First-principles data

Sc2Zr3Zn3 (Immm) by r²SCAN → interband ε2 (0.5 eV) 37, interband ε2 (0.75 eV) 35, interband ε2 (1 eV) 33, interband ε2 (1.25 eV) 31, interband ε2 (1.5 eV) 26, interband ε2 (2 eV) 25
ordered CaGa₀.₇₅Al₀.₂₅ (Pmm2, #25) by r²SCAN → interband ε2 (3 eV) 8.4, interband ε2 (5 eV) 5.6
Ca₂Pt₃GeSi₄ (P4̄m2, #115) by r²SCAN → interband ε2 (0.5 eV) 88, interband ε2 (0.75 eV) 44, interband ε2 (1 eV) 28, interband ε2 (1.25 eV) 20, interband ε2 (1.5 eV) 21, interband ε2 (2 eV) 15
Y₂Pt₄SnGe₃ (P4̄m2, #115) by r²SCAN → interband ε2 (0.5 eV) 38, interband ε2 (0.75 eV) 21, interband ε2 (1 eV) 19, interband ε2 (1.25 eV) 19, interband ε2 (1.5 eV) 17, interband ε2 (2 eV) 14
La₂CoZnSb (P4/mmm, #123) by r2SCAN+rVV10 → interband ε2 (0.5 eV) 21, interband ε2 (0.75 eV) 30, interband ε2 (1 eV) 33, interband ε2 (1.25 eV) 23, interband ε2 (1.5 eV) 20, interband ε2 (2 eV) 17
Rh4In3Al (P4/mmm) by r²SCAN → interband ε2 (3 eV) 11, interband ε2 (5 eV) 6.3
LuNi5 (P6/mmm) by r²SCAN → interband ε2 (3 eV) 12, interband ε2 (5 eV) 6.6
Hf2Ta2Pd (I4/mmm) by r²SCAN → interband ε2 (0.5 eV) 77, interband ε2 (0.75 eV) 60, interband ε2 (1 eV) 44, interband ε2 (1.25 eV) 29, interband ε2 (1.5 eV) 25, interband ε2 (2 eV) 22
Ta₃O₂ (Aem2, #39) by r²SCAN → interband ε2 (3 eV) 14, interband ε2 (5 eV) 6.9
Pd₃Zn₄ (Immm, #71) by r²SCAN → interband ε2 (0.5 eV) 59, interband ε2 (0.75 eV) 34, interband ε2 (1 eV) 21, interband ε2 (1.25 eV) 16, interband ε2 (1.5 eV) 13, interband ε2 (2 eV) 11
LaInSnGe (Pmmm, #47) by r²SCAN → interband ε2 (3 eV) 11, interband ε2 (5 eV) 6.4
DyPtSn (P-62m) by r²SCAN → interband ε2 (0.5 eV) 8.3, interband ε2 (0.75 eV) 6.7, interband ε2 (1 eV) 15, interband ε2 (1.25 eV) 23, interband ε2 (1.5 eV) 28, interband ε2 (2 eV) 20